Simulation summary

Pr(HCO2)3 [R3m]; HSE06 (remark: 4f levels left out); theoretical smallest valence-to-conduction band separation at the same k-point 6.08 eV